Simulation summary

Within r2SCAN, Ga2CuNb (P4/mmm) is found to have a S_vib at 50 K of 9.6 J/(mol K), a S_vib at 100 K of 40.4 J/(mol K), a S_vib at 200 K of 94.4 J/(mol K), a S_vib at 298 K of 130.8 J/(mol K), a S_vib at 600 K of 198.4 J/(mol K) and a S_vib at 1000 K of 248.8 J/(mol K).
Within r2SCAN, RbCdPO4 (P21/m) is found to have a S_vib at 50 K of 23.8 J/(mol K), a S_vib at 100 K of 63.7 J/(mol K), a S_vib at 200 K of 126.7 J/(mol K), a S_vib at 298 K of 173.6 J/(mol K), a S_vib at 600 K of 274.4 J/(mol K) and a S_vib at 1000 K of 357.7 J/(mol K).
Sr4LaO(BO3)3 (Cm) was studied in r2SCAN, where its S_vib at 50 K equals 38 J/(mol K), its S_vib at 100 K equals 119 J/(mol K), its S_vib at 200 K equals 270 J/(mol K), its S_vib at 298 K equals 387 J/(mol K), its S_vib at 600 K equals 639 J/(mol K) and its S_vib at 1000 K equals 850 J/(mol K).
Within r2SCAN+U+rVV10, CoMoTeO6 (P21212) is found to have a S_vib at 50 K of 15.3 J/(mol K), a S_vib at 100 K of 53.1 J/(mol K), a S_vib at 200 K of 129.6 J/(mol K), a S_vib at 298 K of 191.7 J/(mol K), a S_vib at 600 K of 324.9 J/(mol K) and a S_vib at 1000 K of 433.8 J/(mol K).
In experiments on PbO (P4/nmm), the standard entropy is 16.2 cal/(mol K) (red, II). alpha-plumbous oxide (PbO) (P4/nmm) was studied in r2SCAN+rVV10, where its S_vib at 50 K equals 12.0 J/(mol K), its S_vib at 100 K equals 26.4 J/(mol K), its S_vib at 200 K equals 49.0 J/(mol K), its S_vib at 298 K equals 65.6 J/(mol K), its S_vib at 600 K equals 98.2 J/(mol K) and its S_vib at 1000 K equals 123.0 J/(mol K).
Cd4CsAs3 (P4/mmm) was studied in r2SCAN+rVV10, where its S_vib at 50 K equals 78.4 J/(mol K), its S_vib at 100 K equals 174.4 J/(mol K), its S_vib at 200 K equals 297.6 J/(mol K), its S_vib at 298 K equals 374.4 J/(mol K), its S_vib at 600 K equals 512.0 J/(mol K) and its S_vib at 1000 K equals 613.6 J/(mol K).
Al3Pd2Sm (P6/mmm) was studied in r2SCAN, where its S_vib at 50 K equals 18.6 J/(mol K), its S_vib at 100 K equals 63.6 J/(mol K), its S_vib at 200 K equals 139.8 J/(mol K), its S_vib at 298 K equals 193.2 J/(mol K), its S_vib at 600 K equals 293.4 J/(mol K) and its S_vib at 1000 K equals 368.4 J/(mol K).
iridium(III) fluoride (IrF3) (R-3c) was studied in r2SCAN, where its S_vib at 50 K equals 7.2 J/(mol K), its S_vib at 100 K equals 23.6 J/(mol K), its S_vib at 200 K equals 58.0 J/(mol K), its S_vib at 298 K equals 86.8 J/(mol K), its S_vib at 600 K equals 148.4 J/(mol K) and its S_vib at 1000 K equals 197.2 J/(mol K).
Within r2SCAN, nickel cyanamide (NiCN2) (P6_3/mmc) is found to have a S_vib at 50 K of 2.0 J/(mol K), a S_vib at 100 K of 11.6 J/(mol K), a S_vib at 200 K of 38.0 J/(mol K), a S_vib at 298 K of 61.6 J/(mol K), a S_vib at 600 K of 114.0 J/(mol K) and a S_vib at 1000 K of 158.8 J/(mol K).
LaC6N9 (Cmcm) was studied in r2SCAN, where its S_vib at 50 K equals 34 J/(mol K), its S_vib at 100 K equals 102 J/(mol K), its S_vib at 200 K equals 222 J/(mol K), its S_vib at 298 K equals 314 J/(mol K), its S_vib at 600 K equals 512 J/(mol K) and its S_vib at 1000 K equals 685 J/(mol K).
Co2TeO3F2 (Pnma) was studied in r2SCAN+U, where its S_vib at 50 K equals 12.0 J/(mol K), its S_vib at 100 K equals 46.4 J/(mol K), its S_vib at 200 K equals 121.6 J/(mol K), its S_vib at 298 K equals 181.6 J/(mol K), its S_vib at 600 K equals 305.6 J/(mol K) and its S_vib at 1000 K equals 404.0 J/(mol K).
Within r2SCAN, Cd2MgS3 (Imm2) is found to have a S_vib at 50 K of 28.8 J/(mol K), a S_vib at 100 K of 71.4 J/(mol K), a S_vib at 200 K of 142.8 J/(mol K), a S_vib at 298 K of 195.0 J/(mol K), a S_vib at 600 K of 294.6 J/(mol K) and a S_vib at 1000 K of 369.6 J/(mol K).
Within r2SCAN, ZrMgN2 (R-3m) is found to have a S_vib at 50 K of 2.0 J/(mol K), a S_vib at 100 K of 12.0 J/(mol K), a S_vib at 200 K of 40.4 J/(mol K), a S_vib at 298 K of 67.6 J/(mol K), a S_vib at 600 K of 127.6 J/(mol K) and a S_vib at 1000 K of 176.0 J/(mol K).
Within r2SCAN+rVV10, GaPSe2S2 (P1) is found to have a S_vib at 50 K of 24.0 J/(mol K), a S_vib at 100 K of 65.4 J/(mol K), a S_vib at 200 K of 133.8 J/(mol K), a S_vib at 298 K of 183.6 J/(mol K), a S_vib at 600 K of 280.8 J/(mol K) and a S_vib at 1000 K of 355.8 J/(mol K).
Within r2SCAN+rVV10, ThBa3Se7 (Imm2) is found to have a S_vib at 50 K of 80 J/(mol K), a S_vib at 100 K of 205 J/(mol K), a S_vib at 200 K of 372 J/(mol K), a S_vib at 298 K of 476 J/(mol K), a S_vib at 600 K of 666 J/(mol K) and a S_vib at 1000 K of 805 J/(mol K).
In experiments on CuFeO2 (R-3m), the standard entropy is 88.9 J/(mol K) (298 K). Within r2SCAN+U, delafossite CuFeO2 (R-3m) is found to have a S_vib at 50 K of 8.0 J/(mol K), a S_vib at 100 K of 25.2 J/(mol K), a S_vib at 200 K of 59.2 J/(mol K), a S_vib at 298 K of 88.0 J/(mol K), a S_vib at 600 K of 148.8 J/(mol K) and a S_vib at 1000 K of 198.0 J/(mol K).
Within r2SCAN, InYLa2O6 (P2_1/c) is found to have a S_vib at 50 K of 20 J/(mol K), a S_vib at 100 K of 69 J/(mol K), a S_vib at 200 K of 166 J/(mol K), a S_vib at 298 K of 244 J/(mol K), a S_vib at 600 K of 402 J/(mol K) and a S_vib at 1000 K of 525 J/(mol K).
Within r2SCAN, RbLiS (P4/nmm) is found to have a S_vib at 50 K of 12.6 J/(mol K), a S_vib at 100 K of 35.1 J/(mol K), a S_vib at 200 K of 72.3 J/(mol K), a S_vib at 298 K of 98.7 J/(mol K), a S_vib at 600 K of 148.5 J/(mol K) and a S_vib at 1000 K of 186.3 J/(mol K).
ScBa2AsO6 (Fm-3m) was studied in r2SCAN, where its S_vib at 50 K equals 11 J/(mol K), its S_vib at 100 K equals 46 J/(mol K), its S_vib at 200 K equals 130 J/(mol K), its S_vib at 298 K equals 203 J/(mol K), its S_vib at 600 K equals 357 J/(mol K) and its S_vib at 1000 K equals 479 J/(mol K).
InMnZnS4 (Imma) was studied in r2SCAN, where its S_vib at 50 K equals 20.3 J/(mol K), its S_vib at 100 K equals 66.5 J/(mol K), its S_vib at 200 K equals 151.9 J/(mol K), its S_vib at 298 K equals 212.8 J/(mol K), its S_vib at 600 K equals 329.7 J/(mol K) and its S_vib at 1000 K equals 417.2 J/(mol K).
Within r2SCAN+U, Sc2Fe2O7 (Fd-3m) is found to have a S_vib at 50 K of 10 J/(mol K), a S_vib at 100 K of 47 J/(mol K), a S_vib at 200 K of 136 J/(mol K), a S_vib at 298 K of 214 J/(mol K), a S_vib at 600 K of 383 J/(mol K) and a S_vib at 1000 K of 517 J/(mol K).
Within r2SCAN, In3Ni2 (P-3m1) is found to have a S_vib at 50 K of 21.5 J/(mol K), a S_vib at 100 K of 69.0 J/(mol K), a S_vib at 200 K of 141.0 J/(mol K), a S_vib at 298 K of 188.0 J/(mol K), a S_vib at 600 K of 273.5 J/(mol K) and a S_vib at 1000 K of 336.5 J/(mol K).
FeBiO4 (I4_1md) was studied in r2SCAN+U, where its S_vib at 50 K equals 7.8 J/(mol K), its S_vib at 100 K equals 29.4 J/(mol K), its S_vib at 200 K equals 78.6 J/(mol K), its S_vib at 298 K equals 121.2 J/(mol K), its S_vib at 600 K equals 212.4 J/(mol K) and its S_vib at 1000 K equals 285.6 J/(mol K).
CrScSr3O6 (R-3c) was studied in r2SCAN+U, where its S_vib at 50 K equals 11 J/(mol K), its S_vib at 100 K equals 53 J/(mol K), its S_vib at 200 K equals 148 J/(mol K), its S_vib at 298 K equals 230 J/(mol K), its S_vib at 600 K equals 400 J/(mol K) and its S_vib at 1000 K equals 536 J/(mol K).
Within r2SCAN+rVV10, K3Ag3As2 (R-3m) is found to have a S_vib at 50 K of 61.6 J/(mol K), a S_vib at 100 K of 152.0 J/(mol K), a S_vib at 200 K of 273.6 J/(mol K), a S_vib at 298 K of 350.4 J/(mol K), a S_vib at 600 K of 487.2 J/(mol K) and a S_vib at 1000 K of 588.8 J/(mol K).
Within r2SCAN, Ta2Sr3O8 (C2/c) is found to have a S_vib at 50 K of 22 J/(mol K), a S_vib at 100 K of 78 J/(mol K), a S_vib at 200 K of 191 J/(mol K), a S_vib at 298 K of 285 J/(mol K), a S_vib at 600 K of 482 J/(mol K) and a S_vib at 1000 K of 641 J/(mol K).
Within r2SCAN+rVV10, ordered Mg0.5Cd0.5Te0.5Se0.5 (Cc) is found to have a S_vib at 50 K of 15.0 J/(mol K), a S_vib at 100 K of 34.0 J/(mol K), a S_vib at 200 K of 61.8 J/(mol K), a S_vib at 298 K of 80.2 J/(mol K), a S_vib at 600 K of 114.2 J/(mol K) and a S_vib at 1000 K of 139.4 J/(mol K).
RhScSr3O6 (R-3c) was studied in r2SCAN, where its S_vib at 50 K equals 12 J/(mol K), its S_vib at 100 K equals 56 J/(mol K), its S_vib at 200 K equals 154 J/(mol K), its S_vib at 298 K equals 236 J/(mol K), its S_vib at 600 K equals 407 J/(mol K) and its S_vib at 1000 K equals 542 J/(mol K).
Rb2ScSi4O10F (I4/m) was studied in r2SCAN, where its S_vib at 50 K equals 32 J/(mol K), its S_vib at 100 K equals 101 J/(mol K), its S_vib at 200 K equals 234 J/(mol K), its S_vib at 298 K equals 344 J/(mol K), its S_vib at 600 K equals 592 J/(mol K) and its S_vib at 1000 K equals 801 J/(mol K).
YPtAs (P63/mmc) was studied in r2SCAN, where its S_vib at 50 K equals 17.7 J/(mol K), its S_vib at 100 K equals 48.3 J/(mol K), its S_vib at 200 K equals 91.8 J/(mol K), its S_vib at 298 K equals 120.0 J/(mol K), its S_vib at 600 K equals 171.3 J/(mol K) and its S_vib at 1000 K equals 209.1 J/(mol K).
BaCoP2O8 (R-3) was studied in r2SCAN+U, where its S_vib at 50 K equals 16 J/(mol K), its S_vib at 100 K equals 52 J/(mol K), its S_vib at 200 K equals 130 J/(mol K), its S_vib at 298 K equals 199 J/(mol K), its S_vib at 600 K equals 361 J/(mol K) and its S_vib at 1000 K equals 502 J/(mol K).
Mg5Si2O8F2 (P2_1/c) was studied in r2SCAN, where its S_vib at 50 K equals 5 J/(mol K), its S_vib at 100 K equals 36 J/(mol K), its S_vib at 200 K equals 141 J/(mol K), its S_vib at 298 K equals 243 J/(mol K), its S_vib at 600 K equals 483 J/(mol K) and its S_vib at 1000 K equals 685 J/(mol K).